Calculated properties

CsSbP2S6 (P3, no. 143); r2SCAN+rVV10; formation energy per atom: -0.56 eV atom⁻¹